Computed values

- CaRhTeO6 [P312, No. 149]: r2SCAN meta-GGA Rh 4d orbital occupancy per atom 6.9, occupied Rh 4d band centre relative to the VBM -3.28 eV, Te 5s orbital occupancy per atom 0.7, occupied Te 5s band centre relative to the VBM -10.18 eV, Te 5p orbital occupancy per atom 1.2, occupied Te 5p band centre relative to the VBM -6.32 eV
- Sr4GaON3 [Pbca]: r2SCAN meta-GGA c-axis hole mass m_h,c 0.67 m_0, hole effective mass along the a axis 0.68 m_0
- BaMg2P2 [Pnma, No. 62]: HSEsol calculated direct gap E_g^dir 1.77 eV, mass per unit volume 3.47 g/cc
- Ga2AsSb channel with an amorphous Si0.9Al0.1N1.3 dielectric: r²SCAN with hybrid band edges (remark: a learned potential made the glass; this method failed its lab check) conduction band offset (Si0.9Al0.1N1.3 relative to Ga2AsSb) 2.517 eV, valence band offset (barrier for holes) 1.819 eV